DFT results

titanium iridium cobalt germanide Ti4IrCo6Ge6 [Im-3m]; GGA-PBE; cell volume V (34 atoms): 462.7 Å³
strontium lead molybdenum oxide Sr2PbMoO6 [R3]; r²SCAN; unit cell volume (hexagonal axes): 459.9 Å³; number of formula units Z: 3
sodium plutonium bromide NaPuBr4 [C2/m]; r2SCAN+rVV10; cell volume (Z = 2): 394.7 Å³; volume per atom: 32.89 Å³
silver lead sulfide Ag2PbS3 [Cmc21]; r²SCAN; conventional cell volume: 611.8 Å³; number of atoms in the cell: 24
intermetallic FeCu2 [Fmmm]; GGA-PBEsol (remark: not the ground state); cell volume V (12 atoms): 134.8 Å³
Ta2ReSeS5 [Cm]; r²SCAN; unit cell volume: 361.3 Å³; number of formula units Z: 2
strontium rhodium phosphide SrRh2P2 [P3221]; GGA-PBEsol; unit cell volume: 270.6 Å³; number of formula units Z: 3
tantalum niobium tungsten carbide TaNbW2C2 [P3m1]; MACE-MPA-0 (machine-learned potential); cell volume V: 78.61 Å³; number of formula units Z: 1
intermetallic DyFePd4 [P-6m2]; GGA-PBEsol; volume of the unit cell: 101.8 Å³; number of atoms in the cell: 6
boron phosphide [P63/mmc]; vdW-DF-cx; unit-cell volume (Z = 2): 62.88 Å³
Ge2SnS2Te [P-3m1]; r²SCAN; unit-cell volume (Z = 1): 140.8 Å³
intermetallic Ho4Pd10Ga21 [C2/m]; r²SCAN; volume of the conventional unit cell: 1175 Å³; number of atoms in the cell: 70; volume per atom: 16.79 Å³
CH3Br [P21/c]; rVV10; volume of the conventional unit cell (20 atoms): 266.4 Å³
holmium nickel antimonide HoNiSb2 [P4/nmm]; r²SCAN; unit cell volume: 175.0 Å³; number of formula units Z: 2
C12H16N4O6S [P21]; r2SCAN+rVV10; cell volume: 678.6 Å³; number of formula units Z: 2
NaAgCu2O4 [P-1]; r2SCAN+U; unit cell volume: 91.44 Å³; number of atoms in the cell: 8
cerium metal [Fm-3m]; PET-OMat-S (machine-learned potential); unit-cell volume (4 atoms): 105.6 Å³
TiVTe2 [P-3m1]; r2SCAN+rVV10; volume of the conventional unit cell: 92.12 Å³; number of atoms in the cell: 4
Ba6Sr3Pb3Cu6Sn6Sb2S32 [R3]; HSE06; volume of the conventional unit cell (hexagonal axes, 174 atoms): 4496 Å³
LaVSe4 [P-6m2]; r2SCAN+rVV10; unit-cell volume (6 atoms): 156.4 Å³; volume per atom: 26.07 Å³
ordered Hf0.5Zr0.5VSi2 [Pm]; GGA-PBEsol; unit cell volume (8 atoms): 119.4 Å³
barium indium tin hydride BaInSnH [P3m1]; r²SCAN; cell volume V: 107.3 Å³; number of formula units Z: 1
silver zinc indium sulfide AgZn3InS5 [C2221]; r2SCAN+rVV10; conventional cell volume (Z = 4): 846.0 Å³
Sc2OS2 [P4/nmm]; rev-vdW-DF2; cell volume V (10 atoms): 171.1 Å³
scandium platinum zinc silicide Sc3PtZn3Si2 [P-62m]; GGA-PBEsol; volume of the conventional unit cell (9 atoms): 147.8 Å³
chromium manganese iodide CrMn2I6 [C2/m]; BEEF-vdW; unit cell volume: 668.5 Å³; number of atoms in the cell: 18; volume per atom: 37.14 Å³
magnesium scandium iridium germanide MgScIrGe [F-43m]; r²SCAN; unit-cell volume: 255.3 Å³; number of formula units Z: 4
Mo3Co [Pm-3n]; MACE-MPA-0 (machine-learned potential); cell volume V (8 atoms): 117.4 Å³
ordered TiNi2Ga0.5Al0.5 [P4/mmm]; r²SCAN; cell volume: 99.60 Å³; number of atoms in the cell: 8
Fe5RhAl6 [P2/m]; r²SCAN; volume of the conventional unit cell (Z = 1): 151.7 Å³
manganese gold carbide Mn2AuC [C2/m]; HSE12; volume of the conventional unit cell: 105.4 Å³; number of formula units Z: 2; volume per atom: 13.18 Å³
cobalt tin oxide CoSn2O6 [P42/mnm]; r2SCAN+U+rVV10; volume of the conventional unit cell (18 atoms): 195.1 Å³